r2SCAN meta-GGA gives Ag2Al2Se3S (space group C2) a Kurtz–Perry effective second-harmonic generation coefficient dKP of 7.53 pm/V, a d_max for E(2ω) ∥ E(ω) of 10.6 pm/V and a Miller δ of 0.064 pm/V.